Calculated properties

* paraelectric SbSI, at 300 kelvin: r2SCAN+rVV10 phonon frequency below which 50% of the heat is carried for a grain size of 100 nm 42 cm⁻¹, phonon frequency below which 90% of the heat is carried for a grain size of 100 nm 102 cm⁻¹
* orthorhombic CrBON (space group Pmc21), at 600 kelvin: r2SCAN phonon frequency below which 50% of the heat is carried for a grain size of 100 nm 214 cm⁻¹, phonon frequency below which 90% of the heat is carried for a grain size of 100 nm 585 cm⁻¹
* Li2CoW2O8 (space group P-1), at 300 K: r2SCAN+U phonon frequency below which 50% of the heat is carried for a grain size of 100 nm 76 cm⁻¹, phonon frequency below which 90% of the heat is carried for a grain size of 100 nm 314 cm⁻¹
* tetragonal YInAs2O8 (space group I-4m2), at 300 kelvin: r2SCAN phonon frequency below which 50% of the heat is carried for a grain size of 100 nm 82 cm⁻¹, phonon frequency below which 90% of the heat is carried for a grain size of 100 nm 242 cm⁻¹
* monoclinic Ca3P2 (space group C2/m), at 300 kelvin: r2SCAN+rVV10 phonon frequency below which 50% of the heat is carried for a grain size of 100 nm 69 cm⁻¹, phonon frequency below which 90% of the heat is carried for a grain size of 100 nm 186 cm⁻¹
* tetragonal CeMnAs2O8 (space group I-4m2), at 300 kelvin: r2SCAN+U phonon frequency below which 50% of the heat is carried for a grain size of 100 nm 74 cm⁻¹, phonon frequency below which 90% of the heat is carried for a grain size of 100 nm 286 cm⁻¹
* monoclinic AlCuTeS (space group Cc), at 300 kelvin: r2SCAN phonon frequency below which 50% of the heat is carried for a grain size of 100 nm 46 cm⁻¹, phonon frequency below which 90% of the heat is carried for a grain size of 100 nm 95 cm⁻¹
* tetragonal Al2SiS (space group I-42d), at 300 kelvin: r2SCAN phonon frequency below which 50% of the heat is carried for a grain size of 100 nm 107 cm⁻¹, phonon frequency below which 90% of the heat is carried for a grain size of 100 nm 216 cm⁻¹
* δ-GeS2 (space group I41/acd), at 600 K: r2SCAN+rVV10 phonon frequency below which 50% of the heat is carried for a grain size of 100 nm 36 cm⁻¹, phonon frequency below which 90% of the heat is carried for a grain size of 100 nm 110 cm⁻¹
* In2Te5(I), at 600 kelvin: r2SCAN+rVV10 phonon frequency below which 50% of the heat is carried for a grain size of 100 nm 29 cm⁻¹, phonon frequency below which 90% of the heat is carried for a grain size of 100 nm 68 cm⁻¹
* In2Te2Se (space group Cc), at 600 K: r2SCAN+rVV10 phonon frequency below which 50% of the heat is carried for a grain size of 100 nm 25 cm⁻¹, phonon frequency below which 90% of the heat is carried for a grain size of 100 nm 48 cm⁻¹
* monoclinic Ni2LiP3O10 (space group P21/m), at 300 kelvin: r2SCAN+U phonon frequency below which 50% of the heat is carried for a grain size of 100 nm 85 cm⁻¹, phonon frequency below which 90% of the heat is carried for a grain size of 100 nm 209 cm⁻¹
* monoclinic Ho3CeS6 (space group P21/m), at 300 kelvin: r2SCAN phonon frequency below which 50% of the heat is carried for a grain size of 100 nm 57 cm⁻¹, phonon frequency below which 90% of the heat is carried for a grain size of 100 nm 112 cm⁻¹
* La4NiCo3O12 (space group P-1), at 300 K: r2SCAN+U phonon frequency below which 50% of the heat is carried for a grain size of 100 nm 75 cm⁻¹, phonon frequency below which 90% of the heat is carried for a grain size of 100 nm 281 cm⁻¹
* cubic AlCsO2 (space group Fd-3m), at 300 kelvin: r2SCAN phonon frequency below which 50% of the heat is carried for a grain size of 100 nm 180 cm⁻¹, phonon frequency below which 90% of the heat is carried for a grain size of 100 nm 416 cm⁻¹
* tetragonal Al4CON2 (space group I-42m), at 600 kelvin: r2SCAN phonon frequency below which 50% of the heat is carried for a grain size of 100 nm 231 cm⁻¹, phonon frequency below which 90% of the heat is carried for a grain size of 100 nm 369 cm⁻¹
* monoclinic SiSe2O6 (space group P21/c), at 600 kelvin: r2SCAN phonon frequency below which 50% of the heat is carried for a grain size of 100 nm 84 cm⁻¹, phonon frequency below which 90% of the heat is carried for a grain size of 100 nm 344 cm⁻¹
* Ba2PrSbO6 (space group R-3), at 300 K: r2SCAN phonon frequency below which 50% of the heat is carried for a grain size of 100 nm 132 cm⁻¹, phonon frequency below which 90% of the heat is carried for a grain size of 100 nm 409 cm⁻¹
* monoclinic CuLa4O7 (space group C2/m), at 300 kelvin: r2SCAN phonon frequency below which 50% of the heat is carried for a grain size of 100 nm 71 cm⁻¹, phonon frequency below which 90% of the heat is carried for a grain size of 100 nm 264 cm⁻¹
* orthorhombic NiCr2B2 (space group Immm), at 300 kelvin: r2SCAN phonon frequency below which 50% of the heat is carried for a grain size of 100 nm 161 cm⁻¹, phonon frequency below which 90% of the heat is carried for a grain size of 100 nm 254 cm⁻¹
* cubic BiCs3Se3 (space group P213), at 300 kelvin: r2SCAN+rVV10 phonon frequency below which 50% of the heat is carried for a grain size of 100 nm 15 cm⁻¹, phonon frequency below which 90% of the heat is carried for a grain size of 100 nm 59 cm⁻¹
* ErMn2O5 (space group Pbam), at 600 K: r2SCAN+U phonon frequency below which 50% of the heat is carried for a grain size of 100 nm 77 cm⁻¹, phonon frequency below which 90% of the heat is carried for a grain size of 100 nm 312 cm⁻¹
* monoclinic VSb2Se4 (space group C2/m), at 600 kelvin: r2SCAN+rVV10 phonon frequency below which 50% of the heat is carried for a grain size of 100 nm 39 cm⁻¹, phonon frequency below which 90% of the heat is carried for a grain size of 100 nm 99 cm⁻¹
* ScRhTe (space group F-43m), at 600 K: r2SCAN phonon frequency below which 50% of the heat is carried for a grain size of 100 nm 82 cm⁻¹, phonon frequency below which 90% of the heat is carried for a grain size of 100 nm 131 cm⁻¹